DFT results

Cu2Ba2Te2S (C2/m) by r2SCAN+rVV10 -> shear modulus G 22.8 GPa, elastic modulus (E) 58.8 GPa, ν 0.29, density 6.01 g/cm3, bulk modulus (K) 46.3 GPa, universal anisotropy factor AU 0.76
Sc2O2Se (P6_3/mmc) by r²SCAN -> shear modulus G 71.7 GPa, elastic modulus (E) 183 GPa, ν 0.28, density 4.66 g/cm3, bulk modulus (K) 138 GPa, universal anisotropy factor AU 0.10
Sc5Se2 (C2/c) by r²SCAN -> shear modulus G 25.9 GPa, elastic modulus (E) 69.1 GPa, ν 0.33, density 4.12 g/cm3, bulk modulus (K) 68.0 GPa, universal anisotropy factor AU 4.6
Zr2Ge (I4/mcm) by r²SCAN -> shear modulus G 89 GPa, elastic modulus (E) 217 GPa